Calculated properties

| Formula | Symmetry | Functional | Remark | net moment m per formula unit [Bohr magnetons] |
|---|---|---|---|---|
| Ho3ScO6 | R-3, rhombohedral | DFT (r2SCAN) | 4f moments left out | 0.00 |
| CuAl2-type FeGe2 | - | AM05 | in its own antiferromagnetic order | 0.00 |